Calculated properties

At the HSE06 hybrid DFT level, SnF2 [P42/mnm] shows a theoretical VBM–CBM gap of 3.5 eV.

At the r2SCAN meta-GGA level, Mn2Pd9Sb [P4/mmm] shows an abs(CQ) for Sb of 10.5 MHz and a highest-frequency Sb NQR line of 3.16 MHz.

According to r2SCAN meta-GGA, CaAu4InGa2 [R-3m] has a maximum ρλ over the transport axes of 25.2 ×10⁻¹⁶ Ω m².

At the DFT (PBEsol) level, In6AlSb3As4 [R3m] (remark: doubtful) shows an average DOS within approximately ±0.4 eV of the Fermi level of 0.496 states/eV per atom.

At the r2SCAN + SOC level, Ge4SeS3 [Pm] (remark: The undoped crystal's own electrons and holes change the coefficient by 10 μV/K or more up to 10¹⁹ per cm³ at 900 K, and the second set's often at heavier doping and lower temperature too. Those values hang on the gap, and on giving electrons and holes the same relaxation time. r2SCAN usually makes a gap too narrow. HSE06 gives these bands a gap of 1.05 eV) shows an intrinsic conductivity normalised by the relaxation time τ at 600 K of 0.0039 ×10¹⁸ per Ω m s and an intrinsic conductivity normalised by the relaxation time τ at 900 K of 0.099 ×10¹⁸ per Ω m s.

According to r2SCAN meta-GGA, Y4C2As [Cmcm] has an elastic stiffness C11 of 206 GPa, an elastic stiffness C12 of 54.0 GPa, an elastic stiffness C13 of 51.8 GPa, an elastic stiffness C22 of 164 GPa, an elastic stiffness C23 of 66.3 GPa and an elastic stiffness C33 of 165 GPa.

At the r2SCAN meta-GGA level, Y7Al2Te2 [Imm2] shows a mean Bader charge on yttrium atoms of 1.23 e, a mean Bader charge on aluminum atoms of -2.58 e and a mean Bader charge on tellurium atoms of -1.73 e.

According to PET-OMAD-S (machine-learned potential), ordered Si0.5Ge0.5 [Fmmm] (at 1 gigapascals) has a mean atomic volume of 22 Å³/atom.

According to vdW-DF-C09, K2PdS2 [Cmc21] has a theoretical minimum vertical band gap of 1.464 eV.

At the r2SCAN meta-GGA level, CsZnPdF5 [Imma] shows an E_hull of 0.0 meV/atom, a cohesive energy of the solid of 3.64 eV atom⁻¹ and a mass per unit volume of 5.07 g/cc.

At the r2SCAN meta-GGA level, Sc2Mn2Si2C [I4/mmm] shows a shortest Mn–C distance of 1.96 Å, a shortest Sc–C distance of 2.28 Å and a shortest Mn–Si distance of 2.61 Å.

According to r2SCAN meta-GGA, the (111) surface of TiW3N4 [Pm-3m] (3 N (out of 4 N) termination above TiW3) has an E_vac − EF of 4.4 eV.